First-principles data

Calculations on CaYAuS3 in Cmcm with r2SCAN yield a me* along a of 0.48 m_0, an effective mass of electrons along the crystallographic c axis of 0.85 m_0 and an electron effective mass along b of 0.93 m_0. With r2SCAN+rVV10, we obtain for Ba4PSe2Cl in P2/m an electron effective mass along b of 0.33 m_0, an effective electron mass m*e (∥ [101]) of 0.33 m_0 and an effective electron mass m*e (∥ [10−1]) of 1.2 m_0. Calculations on SrCmVO4 in Aem2 with r2SCAN+U yield a me* along a of 1.4 m_0, an electron effective mass along b of 2.1 m_0 and an effective mass of electrons along the crystallographic c axis of 34 m_0. Calculations on TiVO3 in P1 with r2SCAN+U yield a me* (19° from [1−10]) of 4.0 m_0, a me* (14° from [10−1]) of 4.3 m_0 and a me* (9° from [111]) of 7.2 m_0. Calculations on K3CuPd2F9 in C2/m with r2SCAN yield an electron effective mass along b of 1.6 m_0 and an effective mass of electrons along the crystallographic c axis of 2.2 m_0. With r2SCAN+rVV10, we obtain for C8H12N6O4 in P21/c an electron effective mass at 6° from the normal to the bc plane of 1.7 m_0, an electron effective mass at 6° from the c axis of 7.0 m_0 and an electron effective mass along b of 29 m_0. Calculations on KBeUS4 in P21/m with r2SCAN yield a me* along a of 0.77 m_0 and an electron effective mass along b of 12 m_0. With r2SCAN+rVV10, we obtain for CsSnIBr2 perovskite in P4/mmm an in-plane electron effective mass m*ab of 1.0 m_0 and an effective mass of electrons along the crystallographic c axis of 0.040 m_0. With r2SCAN+rVV10, we obtain for AgHg2RhF8 in P2/m an electron effective mass along b of 0.52 m_0, a me* (11° from [10−1]) of 0.57 m_0 and a me* (2° from [101]) of 0.71 m_0. Calculations on BaAg2CuV2O8 in P-1 with r2SCAN yield a me* along a of 23 m_0. With r2SCAN, we obtain for BaAgCuS2 in Cmme an effective mass of electrons along the crystallographic c axis of 0.35 m_0, a me* along a of 0.42 m_0 and an electron effective mass along b of 16 m_0. With r2SCAN+rVV10, we obtain for LiTlHgS2 in C2/m an electron effective mass along b of 0.25 m_0, an electron m* at 7° relative to the a axis of 0.33 m_0 and a me* at 7° from the ab-plane normal of 1.4 m_0. Calculations on Bi6TcO12 in P-1 with r2SCAN yield an electron effective mass along b of 0.65 m_0, an electron effective mass at 3° from the normal to the bc plane of 11 m_0 and an electron effective mass at 8° from the c axis of 40 m_0. With r2SCAN, we obtain for YHTe in P-6m2 an in-plane electron effective mass m*ab of 0.53 m_0 and an effective mass of electrons along the crystallographic c axis of 0.78 m_0. With r2SCAN+rVV10, we obtain for Cs2PuS3 in P21/m an electron effective mass along b of 9.4 m_0. Calculations on CsGdMgSe3 in Cmcm with r2SCAN+rVV10 yield an effective mass of electrons along the crystallographic c axis of 9.6 m_0 and a me* along a of 17 m_0. Calculations on ordered ZnSiAs0.5P1.5 in C2 with r2SCAN yield an electron effective mass at 7° from the c axis of 0.31 m_0, an electron effective mass along b of 0.44 m_0 and an electron effective mass at 7° from the normal to the bc plane of 0.45 m_0. With r2SCAN+U+rVV10, we obtain for Cs2VCl5F in I4mm an in-plane electron effective mass m*ab of 18 m_0 and an effective mass of electrons along the crystallographic c axis of 9.4 m_0. With r2SCAN, we obtain for Cs2PdPt3O6 in R-3m an in-plane electron effective mass m*ab of 2.2 m_0 and an effective mass of electrons along the crystallographic c axis of 12 m_0. With r2SCAN, we obtain for Li3TbHo2Se6 in C2/m a me* along a of 0.41 m_0, an electron effective mass along b of 0.41 m_0 and an electron effective mass perpendicular to the ab plane of 0.54 m_0. With r2SCAN, we obtain for CeCrS3 in Pnma an electron effective mass along b of 0.34 m_0, a me* along a of 0.84 m_0 and an effective mass of electrons along the crystallographic c axis of 1.0 m_0. With r2SCAN, we obtain for Cu3NbSeS3 in R3m an in-plane electron effective mass m*ab of 1.3 m_0 and an effective mass of electrons along the crystallographic c axis of 1.1 m_0. With r2SCAN+rVV10, we obtain for C16H12ClFN2 in P-1 an electron effective mass at 7° from the b axis of 2.3 m_0 and an electron m* at 7° relative to the a axis of 10 m_0. Calculations on Cs3LiTi7O16 in P1 with r2SCAN yield an effective electron mass m*e (∥ [110]) of 1.1 m_0 and an effective electron mass m*e (∥ [1−10]) of 5.4 m_0.